Calculated properties

With SevenNet-0 (machine-learned potential), we obtain for Mg₂Ga in No. 12 a unit-cell volume of 250.6 Å³, a number of formula units Z of 4 and a volume per atom of 20.88 Å³.

Calculations on ordered ScSn₀.₅Ge₀.₅ in No. 11 with DFT-r2SCAN yield a unit-cell volume of 171.3 Å³ and a number of atoms in the cell of 8.

With DFT-PBEsol, we obtain for rutile tin dioxide in No. 136 a unit-cell volume (6 atoms) of 73.28 Å³.

With DFT-r2SCAN, we obtain for YPd₇Ga₂ in No. 139 a unit-cell volume of 332.8 Å³ and a number of atoms in the cell of 20.

With MACE-MPA-0 (machine-learned potential), we obtain for Sr₂ZrNbO₆ in No. 225 a unit-cell volume (Z = 4) of 566.0 Å³.

Calculations on NbV₂W₉ in No. 71 with DFT-HSE06 yield a unit-cell volume (Z = 2) of 371.6 Å³.

With DFT-PBEsol, we obtain for InGa₃PBi₃ in No. 25 a unit-cell volume of 238.9 Å³ and a number of atoms in the cell of 8.

Calculations on Mg2Hg2SF6 in Fd-3m with DFT-r2SCAN yield a unit-cell volume (Z = 8) of 1228 Å³ and a volume per atom of 13.95 Å³.